DFT results

formula, space group, functional, remark, ΔEf [eV/atom]
GeC₂N₄, Pn3̄m, GGA-PBEsol, doubtful: two programs disagree under PBEsol, 0.20
NbSeS, P3̄m1, r2SCAN+rVV10, -, -1.12
La3Si2, P4/mbm, revPBE+D3, -, -0.68
Sc₂CuAgSn₂, P3m1, r2SCAN meta-GGA, -, -0.53
TiFe5B2, Immm, PET-OMat-S (machine-learned potential), -, -0.26
AgAlGeSe₄, I4̄, mBEEF, -, -0.53
Zr4NiPdP2, Pm, OFR2, doubtful: it includes the strain energy of another functional's geometry, -1.02
HfZr₃Zn₈, P3m1, r2SCAN meta-GGA, -, -0.34
LaAlNpO6, P-31c, r2SCAN+U, -, -3.30
Ag₂SeF₆, C2/m, r2SCAN meta-GGA, -, -1.46
GdCd₂, P6/mmm, r2SCAN meta-GGA, -, -0.37
ScRuIrGa, F-43m, r2SCAN meta-GGA, -, -0.70
BaPdAgSb₂, I4̄m2, r2SCAN+rVV10, -, -0.70
C14 Laves phase TiCr₂, -, rVV10, -, -0.08
AgBi(IO₃)₄, Cc, r2SCAN+rVV10, -, -0.53
Li₂Pt, P6/mmm, r2SCAN meta-GGA, -, -0.56
Cd₃Se₂Te, C2, PBEsol+SOC, doubtful: it includes the strain energy of another functional's geometry, -0.41
Mg₂Zn₃S₄Se, R3m, r2SCAN meta-GGA, -, -1.22
Y₈Ge₃PSe₃, R3̄m, r2SCAN+rVV10, -, -1.54
Rb₂TbBiSe₄, P2/m, r2SCAN+rVV10, -, -1.48
RhPd4Zn5, P4/mmm, MACE-MPA-0 (machine-learned potential), -, -0.54
ZrTiB4, P6/mmm, r2SCAN meta-GGA, -, -1.07
CaCuAs2, Cmcm, r2SCAN meta-GGA, -, -0.64
MoNi2Al, P4/mmm, WC, -, -0.34